r²SCAN+rVV10 run on CsAgLaCl5 in C2/c finished: conventional cell volume (32 atoms) = 1075 Å³
DFT-r2SCAN run on tetragonal MgCuGe in P4/nmm finished: volume of the conventional unit cell = 97.80 Å³, number of atoms in the cell = 6
SevenNet-0 (machine-learned potential) run on trigonal SrLa2Sn3O9 in P-3m1 finished: volume of the conventional unit cell (Z = 1) = 228.3 Å³
DFT-r2SCAN run on Y9In3O2 in P-3m1 finished: volume of the unit cell (Z = 1) = 336.4 Å³